monoclinic KFe(SO₄)F was studied in r²SCAN+U, where its ΔE_f equals -2.0 eV/atom.
hexagonal Tl₅Pb₃Br₁₂ (P6̄2m, No. 189) was studied in r²SCAN+rVV10, where its ΔE_f equals -0.9 eV/atom.
Within r²SCAN, norbergite-type Al₃BO₆ is found to have a ΔE_f of -3.1 eV/atom.
Within r²SCAN+U, monoclinic FeP₂O₆ (C2/c, No. 15) is found to have a ΔE_f of -2.3 eV/atom.
Within MACE-MPA-0 (machine-learned potential), tetragonal HfRuCuSi₂ (I4̄m2, No. 119) is found to have a ΔE_f of -0.6 eV/atom.
tetragonal ScAsS (P4/nmm, No. 129) was studied in r²SCAN+rVV10, where its ΔE_f equals -1.6 eV/atom.
rhombohedral YCo (R3̄m, No. 166) was studied in r²SCAN, where its ΔE_f equals -0.1 eV/atom.
Within BEEF-vdW, hexagonal Cs₃As (P6₃cm, No. 185) is found to have a ΔE_f of -0.3 eV/atom.
trigonal WAlC₂ (P3m1, No. 156) was studied in TM, where its ΔE_f equals 0.4 eV/atom.
Within r²SCAN, tetragonal RbBaCaH₃S (P4/nmm, No. 129) is found to have a ΔE_f of -1.0 eV/atom.
tetragonal AlGaSe₅ (I4̄, No. 82) was studied in HSE06, where its ΔE_f equals -0.5 eV/atom.
Within MACE-MPA-0+D3(BJ) (machine-learned potential), trigonal Ca₄B₂O₆BrCl (P3m1, No. 156) is found to have a ΔE_f of -3.0 eV/atom.
Within r²SCAN, monoclinic Zr₂AuGa₃ (Cm, No. 8) is found to have a ΔE_f of -0.6 eV/atom.
hexagonal Hf₃RuAl₃Ge₂ (P6̄2m, No. 189) was studied in r²SCAN, where its ΔE_f equals -0.6 eV/atom.
Within PBEsol, Ge3Pb6C (R3m) is found to have a ΔE_f of 0.6 eV/atom.
Within r²SCAN, hexagonal ScAlCO (P6₃mc, No. 186) is found to have a ΔE_f of -1.9 eV/atom.